| formula | space group | case | method | remark | result |
|---|---|---|---|---|---|
| cubic Y$_2$O$_3$ | Ia$\bar{3}$, no. 206 | pair made of Zr at the Y position and an Y vacancy defect | HSE | the host may rearrange around Zr_Y–v_Y(+2) | net spin moment (charge +2) 2 μB |
| HfO$_2$ | Pca2$_1$, no. 29 | pair made of Ti at the Hf position and Zr at the Hf position | HSE | - | net spin moment (charge +2) 2 μB; net spin moment (charge +1) 1 μB; net spin moment (charge 0) 0 μB; net spin moment (charge -1) 1 μB; net spin moment (charge -2) 2 μB |
| hexagonal BN | - | pair made of a B-on-N antisite defect and Be at the B position | HSE | - | net spin moment (charge 0) 1 μB; net spin moment (charge -1) 0 μB; net spin moment (charge -2) 1 μB |
| InGaZnO4 | P2/m | Li on Zn's site next to Si on Ga's site, an ordered alloy | HSE | - | net spin moment (charge +1) 1 μB; net spin moment (charge 0) 0 μB |
| Si | - | pair made of a substitutional Bi dopant and a substitutional Sn dopant | HSE | - | net spin moment (charge +1) 0 μB |
| GaAs | - | pair made of an As-on-Ga antisite defect and a Ga vacancy defect | HSE | As_Ga–v_Ga(+1) can rearrange into a lower defect; As_Ga–v_Ga can rearrange into a lower defect; another spin is within 0.1 eV | net spin moment (charge +1) 2 μB |